Calculated properties

crystal  symmetry  functional  remark  result
Ir3Co  No. 221  PBEsol  -  unit cell volume (4 atoms) 52.59 Å³
CaPd2As2  No. 139  PET-OMAD-S (machine-learned potential)  -  unit cell volume 186.1 Å³; number of atoms in the cell 10
wurtzite BP  -  vdW-DF-C09  -  unit cell volume (4 atoms) 47.61 Å³
PbClI  Pnma  optB88-vdW  -  unit cell volume (12 atoms) 364.8 Å³; volume per atom 30.40 Å³
TiFe3CoAu  No. 160  r²SCAN  doubtful  unit cell volume (hexagonal axes, Z = 3) 238.3 Å³; volume per atom 13.24 Å³
K2MgSiTe4  No. 121  r2SCAN+rVV10  -  unit cell volume (16 atoms) 515.8 Å³
paraelectric BaAl2O4  -  r²SCAN  -  unit cell volume (14 atoms) 208.6 Å³
Sc2GeTe4  No. 12  r2SCAN+rVV10  -  unit cell volume (Z = 2) 409.6 Å³
Mn4Fe7RhSi4  No. 215  PBEsol  -  unit cell volume 173.1 Å³; number of formula units Z 1
ScIrPd  Imma  PBE  -  unit cell volume (12 atoms) 205.4 Å³; volume per atom 17.12 Å³
NbTi2AlB  No. 123  LDA  -  unit cell volume 75.48 Å³; number of formula units Z 1; volume per atom 15.10 Å³
RhPt2Mg3  No. 123  HSE06  -  unit cell volume (6 atoms) 90.57 Å³; volume per atom 15.10 Å³
Mg2InCuAl3Ge2  Amm2  MS-PBEl  -  unit cell volume 327.1 Å³; number of atoms in the cell 18; volume per atom 18.17 Å³
Mg2Zn2SiN4  Pbca  r²SCAN  -  unit cell volume 846.0 Å³; number of atoms in the cell 72
Mg8Bi7  No. 164  r2SCAN+rVV10  -  unit cell volume 432.8 Å³; number of formula units Z 1; volume per atom 28.85 Å³
HfTaSi  P4/nmm  PBE  -  unit cell volume (6 atoms) 107.6 Å³
AgGaTe2  No. 115  PBEsol  -  unit cell volume 119.8 Å³; number of formula units Z 1; volume per atom 29.96 Å³
Ti2PtN  R-3m  r²SCAN  -  unit cell volume (hexagonal axes) 151.9 Å³; number of formula units Z 3
HfSn2S4Se2  No. 8  HSE06+D3  -  unit cell volume 442.1 Å³; number of formula units Z 2; volume per atom 24.56 Å³
TmCr5In  No. 194  PBE  -  unit cell volume 437.4 Å³; number of formula units Z 4; volume per atom 15.62 Å³
TiHgS2  No. 166  r²SCAN  -  unit cell volume (hexagonal axes) 265.9 Å³; number of atoms in the cell 12
Rh2PtAl2  P4/mmm  r²SCAN  -  unit cell volume 137.3 Å³; number of atoms in the cell 10
W2N3  No. 167  r²SCAN  -  unit cell volume (hexagonal axes, Z = 12) 646.8 Å³
Ba2LaCu2Si2  No. 166  r2SCAN+rVV10  -  unit cell volume (hexagonal axes) 618.0 Å³; number of formula units Z 3